Calculated properties

formula	space group	method	energy relative to the ordered P42/mnm structure [meV per atom]
CuTa2O6	Cmmm	SevenNet-l3i5 (machine-learned potential)	34.66